{"formula": "SrCa₂F₆", "sg": "I4/mmm", "xc": "PBEsol", "conventional cell volume (18 atoms) [Å³]": 255.3}
{"formula": "BaCaTiF₇", "sg": "P2₁/c", "xc": "r2SCAN+U", "volume of the conventional unit cell [Å³]": 580.8, "number of atoms in the cell": 40}
{"formula": "Cs₄BeAs₂", "sg": "R3̄m", "xc": "PET-OMAD-S (machine-learned potential)", "unit cell volume (hexagonal axes) [Å³]": 863.8, "number of formula units Z": 3}
{"formula": "Cr₄AlN₃", "sg": "P6₃/mmc", "xc": "PET-OMat-S (machine-learned potential)", "cell volume V (Z = 2) [Å³]": 160.7, "volume per atom [Å³]": 10.05}